DFT results

## AlCuS2 (R-3m, No. 166)
PET-OMat-S (machine-learned potential) results
unit cell volume (hexagonal axes, Z = 3): 226.4 Å³

## V3NbTa2N6 (P-6, No. 174)
PBEsol results
unit cell volume (Z = 1): 123.8 Å³

## MgMnZn4 (F-43m)
r2SCAN results
unit cell volume (Z = 4): 363.4 Å³
volume per atom: 15.14 Å³

## VMoC2 (P-3m1, No. 164)
rSCAN results
unit cell volume: 39.54 Å³
number of atoms in the cell: 4

## α-TeO2 (P41212)
PET-MAD-S 1.6 (machine-learned potential) results
unit cell volume (12 atoms): 179.9 Å³

## KF (Fm-3m)
r²SCAN+D4 results
unit cell volume: 149.4 Å³
number of atoms in the cell: 8
volume per atom: 18.67 Å³

## ordered Ga0.625Al0.375As (R3m, No. 160)
PET-OMAD-S (machine-learned potential) results
unit cell volume (hexagonal axes): 1094 Å³
number of atoms in the cell: 48

## ZnTe (F-43m, No. 216)
LDA results
unit cell volume: 221.9 Å³
number of atoms in the cell: 8

## Mo2Ti3Si3 (Amm2, No. 38)
r²SCAN+rVV10 results
unit cell volume: 468.8 Å³
number of atoms in the cell: 32

## PdZrSr2O6 (Fm-3m, No. 225)
PBEsol results
unit cell volume (Z = 4): 513.2 Å³
volume per atom: 12.83 Å³

## Al4Cu (I4/mmm, No. 139)
PBEsol results
unit cell volume (Z = 2): 149.5 Å³
volume per atom: 14.95 Å³

## GaCo4Pt4 (I4/mmm, No. 139)
HSE06 results
unit cell volume: 253.7 Å³
number of atoms in the cell: 18